{"formula": "ilmenite-type CuVO3", "sg": "R-3, No. 148", "xc": "DFT-r2SCAN", "energy above the convex hull [meV atom⁻¹]": 0.0, "atomisation energy per atom [eV/atom]": 5.33, "theoretical density [g/cc]": 5.47}
{"formula": "InAs3O9", "sg": "Cc, No. 9", "xc": "DFT-r2SCAN", "energy above the convex hull [meV atom⁻¹]": 22, "atomisation energy per atom [eV/atom]": 4.18, "theoretical density [g/cc]": 4.20}
{"formula": "FeIn2Cl8", "sg": "C2/m, No. 12", "xc": "r²SCAN+U+rVV10", "energy above the convex hull [meV atom⁻¹]": 109, "theoretical density [g/cc]": 2.96}
{"formula": "C17H17BrO5", "sg": "P21", "xc": "r²SCAN+rVV10", "energy above the convex hull [meV atom⁻¹]": 213, "atomisation energy per atom [eV/atom]": 4.93, "theoretical density [g/cc]": 1.69}
{"formula": "PbC2O4", "sg": "P-1, No. 2", "xc": "r²SCAN+rVV10", "energy above the convex hull [meV atom⁻¹]": 70, "atomisation energy per atom [eV/atom]": 5.59, "theoretical density [g/cc]": 5.47, "ΔH_f (incl. SOC) [eV/atom]": -1.272, "experiment": "formation enthalpy = -851.4 kJ/mol (298 K)"}
{"formula": "Rb3Hg2Br7", "sg": "Cmmm, No. 65", "xc": "r²SCAN+rVV10", "energy above the convex hull [meV atom⁻¹]": 55, "atomisation energy per atom [eV/atom]": 2.44, "theoretical density [g/cc]": 4.89, "ΔH_f (incl. SOC) [eV/atom]": -1.237}
{"formula": "NaAgBiCl5", "sg": "C2/c, No. 15", "xc": "r²SCAN+rVV10", "energy above the convex hull [meV atom⁻¹]": 54, "atomisation energy per atom [eV/atom]": 2.94, "theoretical density [g/cc]": 3.91, "ΔH_f (incl. SOC) [eV/atom]": -1.212}
{"formula": "SnSb3As", "sg": "Cc", "xc": "r²SCAN+rVV10", "energy above the convex hull [meV atom⁻¹]": 86, "atomisation energy per atom [eV/atom]": 2.93, "theoretical density [g/cc]": 5.99, "ΔH_f (incl. SOC) [eV/atom]": 0.050}
{"formula": "β-Li3GaF6", "xc": "DFT-r2SCAN", "energy above the convex hull [meV atom⁻¹]": 0.0, "atomisation energy per atom [eV/atom]": 4.38, "theoretical density [g/cc]": 3.40}
{"formula": "CsSrPuCl6", "sg": "P-31c, No. 163", "xc": "r²SCAN+U", "energy above the convex hull [meV atom⁻¹]": 27, "theoretical density [g/cc]": 3.16}
{"formula": "KTeOF3", "sg": "P21, No. 4", "xc": "DFT-r2SCAN", "energy above the convex hull [meV atom⁻¹]": 84, "atomisation energy per atom [eV/atom]": 3.64, "theoretical density [g/cc]": 3.45, "ΔH_f (incl. SOC) [eV/atom]": -2.202}
{"formula": "C14H14N4O6", "sg": "P-1, No. 2", "xc": "r²SCAN+rVV10", "energy above the convex hull [meV atom⁻¹]": 429, "atomisation energy per atom [eV/atom]": 4.80, "theoretical density [g/cc]": 1.63}